LDA predicts that AlCuNi (Imm2, No. 44) has a cell volume of 68.15 Å³ and a number of atoms in the cell of 6.
PET-OMAD-S (machine-learned potential) predicts that zinc-blende BP has a unit cell volume of 92.28 Å³ and a number of formula units Z of 4.
r2SCAN+D4 gives Bi3F10I5Sb2 (P-1, No. 2) a cell volume (Z = 2) of 906.0 Å³.
r2SCAN+rVV10 predicts that Y5SiTe4 (I4/m) has a volume of the unit cell of 565.4 Å³, a number of formula units Z of 2 and a volume per atom of 28.27 Å³.
r2SCAN predicts that N5Y4Zr (I4/m, No. 87) has a conventional cell volume (Z = 2) of 279.9 Å³.
PBEsol gives chalcopyrite AgAlTe2 a volume of the conventional unit cell (16 atoms) of 476.6 Å³ and a volume per atom of 29.79 Å³.
LDA predicts that AlGa3 (I4/mmm, No. 139) has a unit-cell volume of 134.8 Å³, a number of atoms in the cell of 8 and a volume per atom of 16.86 Å³.
HSE06 gives Al(OH)F2 (I41/amd) a conventional cell volume (Z = 8) of 472.0 Å³.
r2SCAN+D3(BJ) gives MoS8Ta2W (P1, No. 1) a cell volume of 222.5 Å³ and a number of formula units Z of 1.
HSEsol predicts that NbS4 (C2/m, No. 12) has a volume of the unit cell of 477.6 Å³, a number of atoms in the cell of 20 and a volume per atom of 23.88 Å³.
PBEsol predicts that Cd4SeTe3 (P63mc, No. 186) has a conventional cell volume (16 atoms) of 524.5 Å³.
PBEsol predicts that Ag2LiSc2Tc (P4/mmm, No. 123) has a cell volume of 101.6 Å³ and a number of atoms in the cell of 6.
HSE06 gives Li4ZrS4 (I-42m) a unit-cell volume (18 atoms) of 395.7 Å³.
r2SCAN gives BaLiP (P63/mmc, No. 194) a cell volume V of 154.1 Å³ and a number of atoms in the cell of 6.
HSE06 predicts that Cd2Mg2SSe3 (Imm2, No. 44) has a conventional cell volume of 338.1 Å³ and a number of atoms in the cell of 16.
PET-OMAD-S (machine-learned potential) predicts that In2GaN3 (I4/mmm) has a unit cell volume of 140.0 Å³ and a number of formula units Z of 2.
r2SCAN predicts that GeNb7 (I4/mmm, No. 139) has a cell volume V (Z = 2) of 282.5 Å³.
r2SCAN+D3(BJ) gives GaO3Sc (Cm, No. 8) a cell volume (20 atoms) of 232.1 Å³.
PET-OMat-S (machine-learned potential) gives Ge2Pd2Tb (I4/mmm, No. 139) a unit-cell volume of 186.2 Å³ and a number of formula units Z of 2.
PBEsol predicts that Co4Ge4Pt (I4/mmm, No. 139) has a unit cell volume of 229.1 Å³ and a number of formula units Z of 2.
PBE gives SnSi2 (I4/mmm) a volume of the conventional unit cell of 117.5 Å³ and a number of atoms in the cell of 6.
LDA gives Au (Im-3m) a conventional cell volume of 33.20 Å³ and a number of atoms in the cell of 2.
r2SCAN predicts that Cu2LiNaSe4Ti (P-42m, No. 111) has a unit cell volume of 212.6 Å³, a number of atoms in the cell of 9 and a volume per atom of 23.62 Å³.
GFN1-xTB (tight binding) gives Ga6N5P (P3m1, No. 156) a volume of the unit cell (12 atoms) of 176.1 Å³.
HSE06 predicts that Al2CFe2Y (P4/mmm, No. 123) has a cell volume of 80.30 Å³ and a number of formula units Z of 1.
HSE06 gives Fe4MgY (F-43m, No. 216) a cell volume V (Z = 4) of 402.1 Å³.
HSEsol gives Rb2SnTe4Zn2 (C2/m, No. 12) a unit cell volume (Z = 2) of 598.2 Å³ and a volume per atom of 33.24 Å³.
HSEsol gives InMg8Se3Te6 (P1, No. 1) a unit cell volume of 1109 Å³, a number of formula units Z of 2 and a volume per atom of 30.80 Å³.
PET-MAD-S 1.6 (machine-learned potential) predicts that Ga4SSn2Te (I-4, No. 82) has a volume of the unit cell of 442.2 Å³ and a number of formula units Z of 2.
MACE-MPA-0 (machine-learned potential) gives Cd6Mg2Sr (Immm, No. 71) a unit cell volume of 452.9 Å³ and a number of formula units Z of 2.
SG4 predicts that Br5Cs2OTa (I4mm, No. 107) has a unit cell volume of 621.9 Å³, a number of atoms in the cell of 18 and a volume per atom of 34.55 Å³.
r2SCAN gives Al4Ni3Ru2Ti (P4mm, No. 99) a cell volume V (10 atoms) of 127.3 Å³ and a volume per atom of 12.73 Å³.